Formula	Space group	Case	Method	Remark	Result
4H-carborundum	-	Cl_C–Si_C center	HSE06	-	charge-state transition level (+3/+2) referenced to the VBM 1.85 eV; charge-state transition level (+3/+2) under the CBM 1.29 eV; charge-state transition level (+2/+1) referenced to the VBM 2.20 eV; charge-state transition level (+2/+1) under the CBM 0.94 eV; charge-state transition level (+1/0) referenced to the VBM 2.59 eV; donor ionization energy (+1/0) 0.55 eV
TaNbSe	P4/nmm	-	r2SCAN+rVV10	-	Fermi-level DOS including spin-orbit effects 0.57 per eV per atom
BiPO4	P21/m	Tb on Bi's site, in the growth that favours it most	r2SCAN with HSE06 band edges	further charges may be stable	energy of formation for net charge 0 with the electron chemical potential at the VBM 0.47 eV
ScBC	P6_3/mmc	-	r²SCAN	-	shear elastic modulus 225 GPa; elastic modulus (E) 510 GPa; transverse contraction ratio 0.13; ρ_calc 4.20 g/cc; bulk modulus under hydrostatic loading 226 GPa; universal anisotropy index A^U 0.43
Mn3PtO8	R-3m	-	r2SCAN+U+rVV10	-	mean-field transition temperature TMF 75 K; Curie–Weiss temperature 75 K
Ti3Se4Te2	P3m1	same cell size and shape as Hf3Se4Te2	r2SCAN+D3(BJ)	-	average nearest-neighbor distance 2.642 Å; ⟨dNN⟩ (Ti site, 6-fold coordination) 2.672 Å
InP(110) [F-43m]/Ba2ZnO3(010) [C2/c]	-	-	r2SCAN+rVV10	-	W_sep 0.566 J m-2; minimum atom–atom distance between film and substrate 2.07 Å; interface dipole barrier 2.23 eV
Cr2UO6	P-31m	-	HSE06	-	calculated bandgap energy 2.73 eV
Al4SiC4	P6_3mc	C_i center	HSE06	further charges may be stable	charge-state transition level (+1/0) referenced to the VBM 1.02 eV; donor ionization energy (+1/0) 0.92 eV; charge-state transition level (0/−2) referenced to the VBM 1.20 eV; charge-state transition level (0/−2) under the CBM 0.74 eV
Ca2VO3	P-3m1	gap: own, wavelength: 413, thickness: 200	r2SCAN+U with independent particles and r2SCAN+U's gap, where absorption reaches 1 per μm	0.41 eV above the gap	absorption onset (α = 1 μm⁻¹) 2.73 eV
ordered Mg0.75Zn0.25O	Pm-3m	-	r²SCAN	-	low-frequency dielectric constant 12.2
LaHfSbO6	P312	-	r²SCAN	-	ρ_calc 6.84 g/cc; energy above the convex hull of competing phases 37 meV atom⁻¹; cohesive energy Ec 6.27 eV per atom
NiCoScF7	Pna21	-	r2SCAN+U+rVV10	-	volume per atom 11.0 Å³/atom
Be4CdTe5	I-4m2	-1.6% strain applied along the [001] axis	r²SCAN	-	min. optical phonon freq. at Γ (imag. as negative) 40.80 cm-1
ordered Mg0.25Hg0.5Cd0.25S	I-42m	holes in the valence band	HSE06 + spin-orbit coupling	-	peak τ-scaled power factor σS²/τ at 300 K 15 ×10¹⁰ W/(m K² s); peak τ-scaled power factor σS²/τ at 600 K 46 ×10¹⁰ W/(m K² s); peak τ-scaled power factor σS²/τ at 900 K 74 ×10¹⁰ W/(m K² s)
MnCu5Al2	P4/mmm	-	r²SCAN	-	D(EF) 0.26 per eV per atom
SrP2	Pna2_1	-	r²SCAN	-	bulk elastic modulus 37 GPa
Sc4PTe2Se	P2/m	-	r²SCAN	-	interband ε2 at 3 eV 5.8; interband ε2 at 5 eV 8.6
wurtzite gallium mononitride	P6_3mc	B_Ga–v_N center	r²SCAN	-	lowest obtained energy ΔE_min at 3.23 Å defect spacing and charge +3, measured from the closest-pair configuration 1.63 eV; lowest obtained energy ΔE_min at 3.73 Å defect spacing and charge +3, measured from the closest-pair configuration 1.42 eV; lowest obtained energy ΔE_min at 3.74 Å defect spacing and charge +3, measured from the closest-pair configuration 1.38 eV; lowest obtained energy ΔE_min at 4.54 Å defect spacing and charge +3, measured from the closest-pair configuration 1.39 eV
γ-Si3N4	Fd-3m	at 300 K	r²SCAN	-	third- to second-order force ratio F3/F2 in percent at classical thermal displacements 9; percent 4-phonon contribution to τ⁻¹ of heat-carrying phonons 1; 100 × κC/(κP + κC) 1
Zn2FeSbO6	R3	-	HSE06	-	volume per atom 10.6 Å³/atom
La5GeBi2	Pbam	-	r2SCAN+rVV10	-	number of electrons in occupied 4p states per Ge atom 2.8; centroid of the occupied Ge 4p PDOS (EF = 0) -1.66 eV; number of electrons in occupied 6s states per Bi atom 1.6; centroid of the occupied Bi 6s PDOS (EF = 0) -10.89 eV; number of electrons in occupied 6p states per Bi atom 3.6; centroid of the occupied Bi 6p PDOS (EF = 0) -2.48 eV
La2Au5Al8Si2	Cmmm	-	r²SCAN	-	Fermi-level DOS projected onto La 5d orbitals (per eV per La atom) 0.76; Fermi-level DOS projected onto La 4f orbitals (per eV per La atom) 0.084; Fermi-level DOS projected onto Au 5d orbitals (per eV per Au atom) 0.061; Fermi-level DOS projected onto Al 3p orbitals (per eV per Al atom) 0.32; Fermi-level DOS projected onto Si 3p orbitals (per eV per Si atom) 0.21
Ag3CuSi2Te6	P1	-	AMSET without the carriers' screening of phonons (r2SCAN's bands fitted to HSE06's, with spin-orbit coupling)	-	relative contribution of polar optical phonons to hole scattering in the pure crystal at 300 K 90 %; AMSET p-type PF_best/PF_worst at 300 K and the optimal doping for the best axis 4.4; (S²σ)_max for hole doping along the highest-PF axis (AMSET, T = 300 K) 21.7 μW/(cm K²); electrical conductivity σ computed with AMSET for 10¹⁹ cm⁻³ hole doping at 300 K 205 S/cm; AMSET carrier mobility at a p-type doping level of 10¹⁹ cm⁻³ and T = 300 K 128 cm²/(V s)